NbPdP8 [P-31c] by DFT (r2SCAN) -> largest atomic moment 0.43 μB, magnetisation 0.05 T, size of the spin polarisation at Fermi level 9 %, lead of parallel spins over the best other order 16 meV per magnetic atom
ErOBr [R-3m], temperature: 300 by Boltzmann equation in r2SCAN+rVV10 -> mean lattice thermal conductivity at 300 K by the Boltzmann equation in r2SCAN 12.13 W/(m K), lattice thermal conductivity in its worst direction at 300 K by the Boltzmann equation in r2SCAN 1.66 W/(m K), ratio of the lattice thermal conductivity in r2SCAN with dispersion forces at 300 K in the best direction to that in the worst 10.5, mean width of the phonons, as a share of their frequency, in r2SCAN with dispersion forces at 300 K 0.9 %, share of the lattice thermal conductivity that is tunnelling between modes at 300 K by the Boltzmann equation in r2SCAN 1 %